DFT results

Crystal	Space group	Functional	Volume [Å³ per atom]
F6 K2 La1 Na1	#14	DFT (r2SCAN)	17.6
Co1 Hf4 Pt3	#6	hybrid DFT (HSE06)	17.9
TaSi	Pnma	hybrid DFT (HSE06)	15.1
Bi1 N2 Sc3	#194	PET-OMat-S (machine-learned potential)	15.7